[r²SCAN] MgMnZn₄Se₆ [P6̄] (remark: another spin order may be lower): net magnetic moment = 5.00 μB per formula unit